Simulation summary

We ran HSE06 on monoclinic Cu$_3$YLa$_2$O$_6$ (#12) and found that its average nearest-neighbor distance around Y (CN = 6) is 2.294 Å and its average nearest-neighbor distance around La (CN = 6) is 2.434 Å.